Calculated properties

Q: What does r2SCAN+rVV10 with HSE06 band edges give for an indium monovacancy in ZnInGeAs3 (space group Cm) (in the growth that favours it most) (remark: further charges may be stable)?
A: The defect formation energy of the +1 charge state for EF at the valence band edge is 1.90 eV, the defect formation energy of the -1 charge state for EF at the valence band edge is 2.14 eV, the defect formation energy of the -2 charge state for EF at the valence band edge is 2.95 eV and the defect formation energy of the -3 charge state for EF at the valence band edge is 3.38 eV.

Task: estimate the DFT (r2SCAN) result for trinickel boride (space group Pnma).
Answer: rms vibrational amplitude of nickel along a single axis at T = 298 K 0.068 Å and rms vibrational amplitude of boron along a single axis at T = 298 K 0.079 Å

Task: estimate the r2SCAN with HSE06 band edges result for substitutional yttrium on the strontium site in Sr3O(CO4) (space group I4/mcm) (site 8h at 0.18 0.68 0, in the growth that favours it most).
Answer: defect formation energy of the +1 charge state for EF at the valence band edge -1.80 eV, defect formation energy of the 0 charge state for EF at the valence band edge 3.58 eV and defect formation energy of the -1 charge state for EF at the valence band edge 9.79 eV

Q: What does mBJ give for Au2GaAsSe4 (space group I-4)?
A: The CBM effective mass is 0.37 m_e.

Q: What does DFT (r2SCAN) give for amorphous W60Zr40 alloy (remark: a learned potential made the glass; this method failed its lab check)?
A: The thermal conductivity at 100 K is 2.03 W/mK, the thermal conductivity at 150 K is 2.89 W/mK, the thermal conductivity at 200 K is 3.72 W/mK, the thermal conductivity at 250 K is 4.55 W/mK, the thermal conductivity at 400 K is 7.08 W/mK and the thermal conductivity at 500 K is 8.79 W/mK.

Q: What does DFT (r2SCAN) give for Cu2MgSiSe4 (space group Pmn21)?
A: The Vzz at the Cu nucleus is -1.49 ×10²¹ V/m², the asymmetry parameter of the electric field gradient at Cu is 0.93, the magnitude of e²qQ/h at the Cu site is 7.93 MHz, the highest nuclear quadrupole resonance frequency of copper is 4.50 MHz, the Vzz at the Mg nucleus is 0.43 ×10²¹ V/m² and the asymmetry parameter of the electric field gradient at Mg is 0.07.

Task: estimate the r2SCAN+U result for Sr3LaTi2O8 (space group P1).
Answer: electron density-of-states effective mass 3.1 m_e, effective density of states in the conduction band at 300 K 1.4e+20 cm⁻³, energy separation to the next conduction band of the same spin 0.05 eV, hole effective mass 2.1 m_e, hole DOS mass mdh 3.7 m_e and effective valence band density of states (300 K) 1.8e+20 cm⁻³

Q: What does DD-RSH-CAM give for substitutional nitrogen on the sulfur site in CuAlGeS4 (space group I-4)?
A: The E(1-/0) - E_VBM is 2.25 eV and the E_CBM - E(1-/0) is 1.42 eV.

Q: What does DFT (r2SCAN) give for Cs3(NH3)4F3 (space group I-43d) (remark: signs depend on the cell's orientation)?
A: The r41^ion is -0.27 pm/V.

Task: estimate the DFT (r2SCAN) result for Au2Be (space group I4/mmm).
Answer: bulk modulus B0 152 GPa

Q: What does DFT (r2SCAN) give for the (001) surface of Sc2Mo3Ge4 (space group Pnma) (top layer 2 Sc, then Mo2Ge)?
A: The E_surf is 1.93 J m-2.

Task: estimate the DFT (PBEsol) result for the (11-20) surface of barium stannate (space group R-3) (5.7 Å film).
Answer: E_surf 0.68 J m-2

Q: What does DFT (r2SCAN) give for LaCoIn5 (space group P4/mmm)?
A: The average Bader volume of La is 22.8 Å³, the average Bader volume of Co is 16.4 Å³ and the average Bader volume of In is 25.1 Å³.

Q: What does r2SCAN+rVV10 give for RbK2InI4 (space group P2/m)?
A: The hole effective mass at 9° from the c* axis is 1.6 m_e, the hole eff. mass (b direction) is 4.2 m_e and the mh at 9° to [100] is 5.3 m_e.

Q: What does the study of a defect (r2SCAN, against HSE06's band edges) give for interstitial fluorine in MgB9N (space group R-3m)?
A: The ΔEf of the defect at midgap under optimal growth conditions for its formation is 3.67 eV and the interstitial formation energy at mid-gap (elemental reference) is -1.07 eV.

Q: What does HSE06+SOC give for electrons in the conduction band of Sc6WO12 (space group R-3) (remark: The electrons are so heavy that they may hop rather than move in bands, which the calculation assumes)?
A: The Seebeck coefficient at 600 K and a carrier concentration of 1e+18 cm⁻³ is -789 μV/K, the Seebeck coefficient at 600 K and a carrier concentration of 1e+19 cm⁻³ is -590 μV/K, the Seebeck coefficient at 600 K and a carrier concentration of 1e+20 cm⁻³ is -392 μV/K and the Seebeck coefficient at 600 K and a carrier concentration of 1e+21 cm⁻³ is -189 μV/K.